| Formula | Symmetry | System | Functional | Remark | Emission width at 300 K (electron capture at charge -2) [eV] |
|---|---|---|---|---|---|
| AlVO4 (aluminum vanadate) | P-1 | aluminum vacancy defect (Va_Al), Wyckoff 2i, at 0.46 0.38 0.71 in direct coordinates | r²SCAN with HSE06 band edges | further charges may be stable | 0.68 |